Within r²SCAN, MgIn2Sn3 (Cmmm) is found to have a number of electrons in occupied 5p states per Sn atom of 2.7 and a barycentre of the filled part of the Sn 5p band referenced to the Fermi energy of -2.85 eV.

Ce3Rh2Ge2 (Pbcm) was studied in r²SCAN, where its number of electrons in occupied 5d states per Ce atom equals 2.1, its barycentre of the filled part of the Ce 5d band referenced to the Fermi energy equals -2.37 eV, its number of electrons in occupied 4f states per Ce atom equals 1.2, its barycentre of the filled part of the Ce 4f band referenced to the Fermi energy equals -0.41 eV, its number of electrons in occupied 4d states per Rh atom equals 8.3 and its barycentre of the filled part of the Rh 4d band referenced to the Fermi energy equals -2.73 eV.

Within r²SCAN+rVV10, BaSr2CaCl8 (Pmmm) is found to have a number of electrons in occupied 5p states per Ba atom of 6.0, a centroid of the occupied Ba 5p PDOS (E_VBM = 0) of -10.35 eV, a number of electrons in occupied 3p states per Cl atom of 5.8 and a centroid of the occupied Cl 3p PDOS (E_VBM = 0) of -1.33 eV.

AgGeTeO6 (C2/c) was studied in r²SCAN, where its number of electrons in occupied 5s states per Te atom equals 0.7, its centroid of the occupied Te 5s PDOS (E_VBM = 0) equals -10.15 eV, its number of electrons in occupied 5p states per Te atom equals 1.3, its centroid of the occupied Te 5p PDOS (E_VBM = 0) equals -5.84 eV, its number of electrons in occupied 2p states per O atom equals 5.0 and its centroid of the occupied O 2p PDOS (E_VBM = 0) equals -3.15 eV.

Within r²SCAN+rVV10, La4SiTe2Se (P2/m) is found to have a number of electrons in occupied 5d states per La atom of 2.1, a barycentre of the filled part of the La 5d band referenced to the Fermi energy of -2.76 eV, a number of electrons in occupied 4f states per La atom of 0.2, a barycentre of the filled part of the La 4f band referenced to the Fermi energy of -2.08 eV, a number of electrons in occupied 3p states per Si atom of 3.0 and a barycentre of the filled part of the Si 3p band referenced to the Fermi energy of -1.49 eV.

Sr3Ag3Ga8 (Immm) was studied in r²SCAN, where its number of electrons in occupied 4d states per Ag atom equals 9.8, its barycentre of the filled part of the Ag 4d band referenced to the Fermi energy equals -5.01 eV, its number of electrons in occupied 4s states per Ga atom equals 1.2, its barycentre of the filled part of the Ga 4s band referenced to the Fermi energy equals -6.35 eV, its number of electrons in occupied 4p states per Ga atom equals 2.4 and its barycentre of the filled part of the Ga 4p band referenced to the Fermi energy equals -2.78 eV.

Within r²SCAN, rubidium arsenate (Rb3AsO4) (Pnma) is found to have a number of electrons in occupied 2p states per O atom of 5.1 and a centroid of the occupied O 2p PDOS (E_VBM = 0) of -1.34 eV.

Ac3CmZr4O14 (R-3m) was studied in r²SCAN, where its number of electrons in occupied 6d states per Ac atom equals 1.0, its centroid of the occupied Ac 6d PDOS (E_VBM = 0) equals -2.93 eV, its number of electrons in occupied 5f states per Ac atom equals 0.4, its centroid of the occupied Ac 5f PDOS (E_VBM = 0) equals -2.24 eV, its Cm 6d PDOS per atom integrated over occupied states equals 1.1 and its mean energy of filled Cm 6d states referenced to the top of the valence band equals -2.85 eV.

Within r²SCAN, Cu2SiSe2S (Cmc21) is found to have a number of electrons in occupied 3d states per Cu atom of 9.8, a centroid of the occupied Cu 3d PDOS (E_VBM = 0) of -2.07 eV, a number of electrons in occupied 3p states per Si atom of 2.2, a number of electrons in occupied 4p states per Se atom of 4.7, a centroid of the occupied Se 4p PDOS (E_VBM = 0) of -3.89 eV and a number of electrons in occupied 3p states per S atom of 4.6.

La6Ir2PtAu3 (C2/m) was studied in r²SCAN, where its number of electrons in occupied 5d states per Pt atom equals 9.0, its barycentre of the filled part of the Pt 5d band referenced to the Fermi energy equals -3.57 eV, its number of electrons in occupied 5d states per Au atom equals 9.6 and its barycentre of the filled part of the Au 5d band referenced to the Fermi energy equals -5.01 eV.

Ca2CuSi2 (C2/m) was studied in r²SCAN, where its number of electrons in occupied 3d states per Cu atom equals 9.8, its barycentre of the filled part of the Cu 3d band referenced to the Fermi energy equals -3.15 eV, its number of electrons in occupied 3p states per Si atom equals 3.7 and its barycentre of the filled part of the Si 3p band referenced to the Fermi energy equals -2.26 eV.

Within r²SCAN+rVV10, Tl2U2ZrSe6 (C2/m) is found to have a number of electrons in occupied 6s states per Tl atom of 1.9, a barycentre of the filled part of the Tl 6s band referenced to the Fermi energy of -5.69 eV, a number of electrons in occupied 6p states per Tl atom of 0.9, a number of electrons in occupied 6d states per U atom of 2.1, a number of electrons in occupied 5f states per U atom of 3.1 and a barycentre of the filled part of the U 5f band referenced to the Fermi energy of -0.69 eV.

Ce2Ru2Al (Cmce) was studied in r²SCAN, where its number of electrons in occupied 3p states per Al atom equals 1.9 and its barycentre of the filled part of the Al 3p band referenced to the Fermi energy equals -2.61 eV.

FeRu5Ga4 (P4/mmm) was studied in r²SCAN, where its number of electrons in occupied 4p states per Ga atom equals 2.0 and its barycentre of the filled part of the Ga 4p band referenced to the Fermi energy equals -4.02 eV.

Within r²SCAN, BaRhCu2 (R3m) is found to have a number of electrons in occupied 5p states per Ba atom of 6.0, a barycentre of the filled part of the Ba 5p band referenced to the Fermi energy of -13.85 eV, a number of electrons in occupied 4d states per Rh atom of 8.8, a barycentre of the filled part of the Rh 4d band referenced to the Fermi energy of -2.05 eV, a number of electrons in occupied 3d states per Cu atom of 9.8 and a barycentre of the filled part of the Cu 3d band referenced to the Fermi energy of -2.87 eV.

RbThSe2Cl (P21/m) was studied in r²SCAN+rVV10, where its number of electrons in occupied 4p states per Rb atom equals 6.0, its centroid of the occupied Rb 4p PDOS (E_VBM = 0) equals -9.66 eV, its number of electrons in occupied 6d states per Th atom equals 2.2, its number of electrons in occupied 5f states per Th atom equals 0.6, its centroid of the occupied Th 5f PDOS (E_VBM = 0) equals -0.78 eV and its number of electrons in occupied 4p states per Se atom equals 4.7.